Computed values

Crystal; Space group; Theory; Result
Si₃H₁₂GaN; R3m; r²SCAN+D3(BJ); "cell volume (hexagonal axes) 603.8 Å³; number of formula units Z 3; volume per atom 11.84 Å³"
Hf₂CTe; R3̄m; PET-MAD-S 1.6 (machine-learned potential); "cell volume (hexagonal axes, Z = 3) 211.1 Å³; volume per atom 17.59 Å³"
CuRu₂O₄; Fd3̄m; r2SCAN; cell volume (56 atoms) 614.3 Å³
In₂Si₄O₁₁; P1̄; HSE06+D3; "cell volume 252.6 Å³; number of atoms in the cell 17"
BiScS3; Pnma; HSE06+D3; cell volume (Z = 4) 404.2 Å³
La6Pd7Bi6; C222; r2SCAN; cell volume (Z = 2) 1011 Å³
AlB2-type ScB2; P6/mmm; r2SCAN; "cell volume 30.15 Å³; number of atoms in the cell 3"
Zr₂FeCo₃; R3̄m; r2SCAN; "cell volume (hexagonal axes) 256.9 Å³; number of formula units Z 3"
K2AuH; R-3m; WC; "cell volume (hexagonal axes, Z = 3) 335.3 Å³; volume per atom 27.94 Å³"
Cu₂As; P4/nmm; PET-MAD-S 1.6 (machine-learned potential); "cell volume 83.52 Å³; number of formula units Z 2"
LaScAl₂O₆; Imm2; PBEsol; cell volume (Z = 2) 204.2 Å³
KMg₂ReN₄; Pmn2₁; r2SCAN; "cell volume 234.4 Å³; number of atoms in the cell 16"
YCuGa; C2/m; HSE06; "cell volume 230.5 Å³; number of atoms in the cell 12"
CSi₅; P3m1; PET-OMAD-S (machine-learned potential); cell volume (6 atoms) 99.06 Å³
Ag₂CdSiSTe₃; Cm; revPBE0; "cell volume 475.2 Å³; number of atoms in the cell 16"
PdAuAgIn; I4̄m2; HSE06; "cell volume 140.1 Å³; number of formula units Z 2"